Within r2SCAN with HSE06 band edges, a Pd contact to InAlAs2(001) (remark: this method failed a lab check: a barrier's change between two contacts on one III–V crystal; this method failed a lab check: a barrier's change between two nitrides or other such compounds on Si or Ge) is found to have an n-SBH of 0.60 eV and a p-SBH of 0.76 eV.
rhombohedral AuInO2 (R-3m) was studied in SevenNet-l3i5 (machine-learned potential), where its Debye temperature from elastic constants equals 247.3 K.
Within r2SCAN+DMFT at 600 K, paramagnetic, monoclinic Zr2TiN2 (C2/m) is found to have a mass enhancement m*/m from DFT+DMFT of 1.05, a γ_DMFT per f.u. of 4.2 mJ/(mol K²), a DMFT instantaneous local magnetic moment of 1.454 μB, a local magnetic moment at long times in dynamical mean-field theory of 0.07 μB and a gap in the paramagnetic DMFT spectral function of 0.0 eV.
Within r2SCAN meta-GGA, monoclinic Y2AlSiC (P21/m) is found to have a stiffness matrix element C11 of 174 GPa, a stiffness matrix element C12 of 58.6 GPa, a stiffness matrix element C13 of 54.7 GPa, a stiffness matrix element C22 of 195 GPa, a stiffness matrix element C23 of 44.8 GPa and a stiffness matrix element C33 of 148 GPa.
SnS(100) covered by ZnTe(110) was studied in r2SCAN+rVV10, where its work of separation equals 0.264 J m⁻², its shortest distance across the interface equals 3.56 Å and its potential step due to the interface dipole equals 0.114 eV.
Within AFQMC on cohesion (with the RPA's size correction), cubic magnesium orthogermanate (Mg2GeO4) (Fd-3m) is found to have an AFQMC cohesive energy of 5.25 eV atom⁻¹ and a correlation fraction of the cohesive energy (E_coh^corr/E_coh) of 35 %.
Within HSE06 hybrid DFT, the (10-1) face of monoclinic RbVO2(SeO4)·3H2O (P21) (top layer half a layer of Rb2O2, then H, from the bulk band edges) is found to have a surface ionisation energy of 7.9 eV.
Within r2SCAN meta-GGA, tetragonal BiNiO4 (I41md) is found to have a theoretical band gap of 0.0 eV.
Within r2SCAN meta-GGA, monoclinic Sr2InIrO6 (C2/m) is found to have a magnitude of the Ir spin magnetic moment with spin-orbit coupling of 0.70 μB and a magnitude of the O spin magnetic moment with spin-orbit coupling of 0.08 μB.
Within HSE06 hybrid DFT, triclinic Li8FeO6 (P-1) is found to have a theoretical band gap of 2.1 eV.
The (010) face of monoclinic Co5CdIn10 (Pm) was studied in r2SCAN meta-GGA, where its surface formation energy equals 0.8 J m⁻².
CsHgBr3 (Pm-3m) was studied in r2SCAN+rVV10, where its bulk modulus K equals 31 GPa.
Within r2SCAN+rVV10, AsSe (P-3m1) (remark: has imaginary modes) is found to have a wavenumber of the most imaginary phonon mode of -48 cm^-1.
tetragonal LaIrAuGe2 (P4/nmm) was studied in r2SCAN meta-GGA, where its total DOS at the Fermi energy calculated with SOC equals 0.48 per eV per atom.
C on O's site next to Sr on Hf's site in monoclinic HfO2 (P21/c) was studied in PBE0 (remark: the host may rearrange around C_O–Sr_Hf(+1)), where its complex binding energy (positive if bound) for C(O)^+3 + Sr(Hf)^-2 ⇌ (C(O)-Sr(Hf))^+1 equals 2.10 eV.
tetragonal Mo3RhPt2 (P4/mmm) was studied in PET-OMat-S (machine-learned potential), where its bulk modulus K equals 262 GPa.